PET-OMAD-S (machine-learned potential) run on Cd2SeS in P-4m2 finished: bulk modulus = 55 GPa
DFT (PBEsol) run on Al4B2As3Sb3 in P3m1 finished: lattice constant a = 3.960 Å, lattice constant c = 19.85 Å
r2SCAN+U run on ZnCrF6 in R-3 finished: density = 4.02 g/cm³, energy above competing phases = -42 meV/atom
r2SCAN with spin-orbit coupling run on KLiGa2As2 in P-6m2 finished: band gap by r2SCAN with spin-orbit coupling = 0.21 eV, topological band gap by r2SCAN = 0.00 eV